Computed values

Formula & Symmetry & Case & Functional & Remark & Result & experiment \\
\hline
calcium carbide-II (CaC2) & C2/c, no. 15 & - & r²SCAN & - & lowest optical phonon at the zone centre (negative if imaginary) 94.10 cm⁻¹; mean linear thermal expansion coefficient at 300 K 15.87 10⁻⁶/K; mean Grüneisen parameter at 300 K 1.279; heat capacity at constant pressure at 300 K 60.66 J/(mol K); entropy at 298.15 K 68.04 J/(mol K) & CaC2 (C11, I4/mmm): standard entropy = 70 J/(mol K) (298 K); CaC2 (I4/mmm): heat capacity = 62.72 J/(mol K) (single crystal, 298 K); CaC2 (cubic, Fm-3m): linear thermal expansion coefficient = 10.1 10⁻⁶/K \\
amorphous In-Sn-O (cation ratio In:Sn = 70:30) & - & - & r2SCAN+rVV10 & a learned potential made the glass & vibrational entropy at 300 K 2.61 k_B per atom; zero-point energy 62.8 meV/atom & - \\
Ta$_3$Fe$_{20}$B$_6$ & Fm-3m, no. 225 & - & r²SCAN & - & energy above hull 79 meV/atom; cohesive energy 5.50 eV/atom; states at Fermi level 0.50 per eV per atom; unenhanced Sommerfeld coefficient 34.5 mJ/(mol K²); density 9.22 g/cm³; formation energy with spin-orbit coupling -0.183 eV/atom & - \\
Zr3RuZn2 & P-3m1 & - & r²SCAN & - & energy above hull 54 meV/atom; cohesive energy 4.79 eV/atom; states at Fermi level 0.39 per eV per atom; unenhanced Sommerfeld coefficient 5.52 mJ/(mol K²); density 7.76 g/cm³ & - \\
Ca$_3$Cu$_3$Zn & C2/m, no. 12 & - & r²SCAN & - & energy above hull 13 meV/atom; cohesive energy 2.92 eV/atom; states at Fermi level 0.50 per eV per atom; unenhanced Sommerfeld coefficient 8.26 mJ/(mol K²); density 4.08 g/cm³ & - \\
amorphous Hf54Zr46 oxide & - & - & r2SCAN+rVV10 & a learned potential made the glass & vibrational entropy at 300 K 2.35 k_B per atom; zero-point energy 67.9 meV/atom & - \\
Mg$_2$NiRuAs$_2$ & Ibam, no. 72 & - & r²SCAN & - & energy above hull 65 meV/atom; cohesive energy 3.81 eV/atom; states at Fermi level 0.52 per eV per atom; unenhanced Sommerfeld coefficient 7.38 mJ/(mol K²); density 6.11 g/cm³ & - \\
Pt$_5$ZnP & P4/mmm, no. 123 & - & r²SCAN & - & isochoric heat capacity (50 K) 69.3 J/(mol K); isochoric heat capacity (100 K) 123.9 J/(mol K); isochoric heat capacity (200 K) 157.5 J/(mol K); isochoric heat capacity (298 K) 165.9 J/(mol K); isochoric heat capacity (600 K) 172.2 J/(mol K); isochoric heat capacity (1000 K) 173.6 J/(mol K) & - \\
Na$_2$LiIrO$_4$ & P2/m, no. 10 & - & r²SCAN & - & vibrational entropy (50 K) 6.4 J/(mol K); vibrational entropy (100 K) 30.4 J/(mol K); vibrational entropy (200 K) 93.6 J/(mol K); vibrational entropy (298 K) 149.6 J/(mol K); vibrational entropy (600 K) 271.2 J/(mol K); vibrational entropy (1000 K) 368.8 J/(mol K) & - \\
Ra$_3$PI$_2$ & C2/m, no. 12 & - & r2SCAN+rVV10 & - & energy above hull 25 meV/atom; cohesive energy 3.45 eV/atom; states at Fermi level 0.46 per eV per atom; unenhanced Sommerfeld coefficient 6.48 mJ/(mol K²); density 6.10 g/cm³; formation energy with spin-orbit coupling -1.530 eV/atom & - \\
LaYTi$_2$O$_6$ & P4/mmm, no. 123 & in the unit cell of LaYSc$_2$O$_6$ & PBEsol+DMFT & - & electronic heat capacity coefficient γ 16.92 mJ/(mol K²) & - \\
RuAgZn$_2$ & P4/mmm, no. 123 & - & r²SCAN & - & energy above hull 62 meV/atom; cohesive energy 3.08 eV/atom; states at Fermi level 0.35 per eV per atom; unenhanced Sommerfeld coefficient 3.32 mJ/(mol K²); density 9.96 g/cm³ & - \\